## Cs2SO4 (space group Pnma), Li interstitial defect (Li(i))
r2SCAN with HSE06 band edges results
remark: further charges may be stable
(+1/0) charge transition level above the VBM: 4.93 eV
(+1/0) charge transition level below the CBM: 2.09 eV